DFT results

## AgNa2Se6U2 (space group C2/m, no. 12)
r2SCAN+rVV10 results
unit cell volume: 590.3 Å³
number of atoms in the cell: 22